Computed values

* TiFeF6 (space group P-1, triclinic): r2SCAN+U vib. entropy (50 K) 17.6 J/(mol K), vib. entropy (100 K) 57.6 J/(mol K), vib. entropy (200 K) 135.2 J/(mol K), vib. entropy (298 K) 196.0 J/(mol K), vib. entropy (600 K) 321.6 J/(mol K), vib. entropy (1000 K) 420.0 J/(mol K)
* Cr5ZnS8 (space group I-4m2, tetragonal): r²SCAN vib. entropy (50 K) 18 J/(mol K), vib. entropy (100 K) 81 J/(mol K), vib. entropy (200 K) 227 J/(mol K), vib. entropy (298 K) 342 J/(mol K), vib. entropy (600 K) 570 J/(mol K), vib. entropy (1000 K) 745 J/(mol K)
* SnMnZnO4 (space group P4122, tetragonal): r2SCAN+U vib. entropy (50 K) 8.4 J/(mol K), vib. entropy (100 K) 35.0 J/(mol K), vib. entropy (200 K) 93.1 J/(mol K), vib. entropy (298 K) 142.8 J/(mol K), vib. entropy (600 K) 249.9 J/(mol K), vib. entropy (1000 K) 336.0 J/(mol K)
* OsCa2H6 (space group Fm-3m, cubic): r²SCAN vib. entropy (50 K) 8.1 J/(mol K), vib. entropy (100 K) 32.4 J/(mol K), vib. entropy (200 K) 77.4 J/(mol K), vib. entropy (298 K) 115.2 J/(mol K), vib. entropy (600 K) 210.6 J/(mol K), vib. entropy (1000 K) 302.4 J/(mol K)
* TiCrNiS4 (space group Imma, orthorhombic): r²SCAN vib. entropy (50 K) 11.2 J/(mol K), vib. entropy (100 K) 45.5 J/(mol K), vib. entropy (200 K) 120.4 J/(mol K), vib. entropy (298 K) 179.2 J/(mol K), vib. entropy (600 K) 293.3 J/(mol K), vib. entropy (1000 K) 380.8 J/(mol K)
* BiMg3Sb (space group P21/m, monoclinic): r2SCAN+rVV10 vib. entropy (50 K) 31.0 J/(mol K), vib. entropy (100 K) 74.5 J/(mol K), vib. entropy (200 K) 142.5 J/(mol K), vib. entropy (298 K) 188.5 J/(mol K), vib. entropy (600 K) 273.0 J/(mol K), vib. entropy (1000 K) 336.0 J/(mol K)
* PdZnSr3O6 (space group R-3c, rhombohedral): r²SCAN vib. entropy (50 K) 16 J/(mol K), vib. entropy (100 K) 69 J/(mol K), vib. entropy (200 K) 175 J/(mol K), vib. entropy (298 K) 260 J/(mol K), vib. entropy (600 K) 432 J/(mol K), vib. entropy (1000 K) 569 J/(mol K)
* HgMgS2 (space group I-42d, tetragonal): r²SCAN vib. entropy (50 K) 26.8 J/(mol K), vib. entropy (100 K) 55.6 J/(mol K), vib. entropy (200 K) 103.6 J/(mol K), vib. entropy (298 K) 138.0 J/(mol K), vib. entropy (600 K) 204.4 J/(mol K), vib. entropy (1000 K) 254.4 J/(mol K)
* lanthanum tantalum oxynitride (LaTaON2) (space group Pmc21, orthorhombic): r²SCAN vib. entropy (50 K) 10.5 J/(mol K), vib. entropy (100 K) 34.0 J/(mol K), vib. entropy (200 K) 79.5 J/(mol K), vib. entropy (298 K) 115.5 J/(mol K), vib. entropy (600 K) 191.5 J/(mol K), vib. entropy (1000 K) 252.5 J/(mol K)
* CrLa2O2Se2 (space group P-1, triclinic): r²SCAN vib. entropy (50 K) 26.6 J/(mol K), vib. entropy (100 K) 79.1 J/(mol K), vib. entropy (200 K) 163.8 J/(mol K), vib. entropy (298 K) 223.3 J/(mol K), vib. entropy (600 K) 338.1 J/(mol K), vib. entropy (1000 K) 425.6 J/(mol K)
* In3AsS3 (space group Cm): r2SCAN+rVV10 vib. entropy (50 K) 44.8 J/(mol K), vib. entropy (100 K) 101.5 J/(mol K), vib. entropy (200 K) 190.4 J/(mol K), vib. entropy (298 K) 252.7 J/(mol K), vib. entropy (600 K) 369.6 J/(mol K), vib. entropy (1000 K) 457.8 J/(mol K)
* S4I2O15 (space group P1, triclinic): r2SCAN+rVV10 vib. entropy (50 K) 55 J/(mol K), vib. entropy (100 K) 141 J/(mol K), vib. entropy (200 K) 290 J/(mol K), vib. entropy (298 K) 412 J/(mol K), vib. entropy (600 K) 691 J/(mol K), vib. entropy (1000 K) 932 J/(mol K)
* FeLiSi2O6 (space group P21/c, monoclinic): r2SCAN+U vib. entropy (50 K) 5 J/(mol K), vib. entropy (100 K) 26 J/(mol K), vib. entropy (200 K) 87 J/(mol K), vib. entropy (298 K) 144 J/(mol K), vib. entropy (600 K) 279 J/(mol K), vib. entropy (1000 K) 396 J/(mol K)
* Ir2CaBa3O9 (space group P-3m1, trigonal): r²SCAN vib. entropy (50 K) 32 J/(mol K), vib. entropy (100 K) 110 J/(mol K), vib. entropy (200 K) 253 J/(mol K), vib. entropy (298 K) 366 J/(mol K), vib. entropy (600 K) 600 J/(mol K), vib. entropy (1000 K) 784 J/(mol K)
* hexagonal lanthanum oxysulfide (La2O2S) (space group P-3m1, trigonal): r²SCAN vib. entropy (50 K) 9.5 J/(mol K), vib. entropy (100 K) 37.5 J/(mol K), vib. entropy (200 K) 92.5 J/(mol K), vib. entropy (298 K) 134.0 J/(mol K), vib. entropy (600 K) 215.5 J/(mol K), vib. entropy (1000 K) 277.5 J/(mol K)
* V3SiC (space group Cmcm, orthorhombic): r²SCAN vib. entropy (50 K) 2.0 J/(mol K), vib. entropy (100 K) 15.5 J/(mol K), vib. entropy (200 K) 54.0 J/(mol K), vib. entropy (298 K) 88.5 J/(mol K), vib. entropy (600 K) 164.0 J/(mol K), vib. entropy (1000 K) 225.0 J/(mol K)